1. Na2KAs [Fm-3m]: LDA unit cell volume 369.2 Å³, number of formula units Z 4
2. Cd2MnTe3 [P3m1]: r2SCAN+rVV10 unit cell volume 200.2 Å³, number of atoms in the cell 6
3. MoTaTe4 [P-6m2]: rev-vdW-DF2 unit cell volume (Z = 1) 156.4 Å³
4. Th2Ag [I4/mcm]: PET-MAD-S 1.6 (machine-learned potential) unit cell volume (Z = 4) 335.0 Å³
5. GaInP2 [R3m]: CHGNet 0.3.0+D3(BJ) (machine-learned potential) unit cell volume (hexagonal axes) 537.0 Å³, number of formula units Z 6
6. Ge3HfO8 [Immm]: PBE unit cell volume (24 atoms) 256.0 Å³
7. NbTi5 [Amm2]: PBEsol unit cell volume 200.6 Å³, number of atoms in the cell 12, volume per atom 16.72 Å³
8. Ta6Te3S [Amm2]: rVV10 unit cell volume 448.6 Å³, number of formula units Z 2
9. SnInMn [Pmmm]: r2SCAN unit cell volume (6 atoms) 136.9 Å³
10. TiTaN2 [P4/mmm]: AM05 unit cell volume (4 atoms) 39.66 Å³
11. Sn2Ba [P-3m1]: HSE06+D3 unit cell volume 100.7 Å³, number of atoms in the cell 3
12. alpha-magnesium sesquicarbide: PET-OMat-S (machine-learned potential) unit cell volume (10 atoms) 128.6 Å³, volume per atom 12.86 Å³
13. BaSrMn2O6 [P-6m2]: MACE-MPA-0+D3(BJ) (machine-learned potential) (remark: not the ground state) unit cell volume (10 atoms) 134.8 Å³, volume per atom 13.48 Å³
14. NiZr2Ge [P21/m]: r2SCAN unit cell volume 143.4 Å³, number of atoms in the cell 8
15. WMoAgLaO8 [I-4]: r2SCAN+rVV10 unit cell volume (Z = 2) 329.7 Å³, volume per atom 13.74 Å³
16. Ta2TiHfO8 [C222]: MACE-MPA-0 (machine-learned potential) unit cell volume 313.6 Å³, number of atoms in the cell 24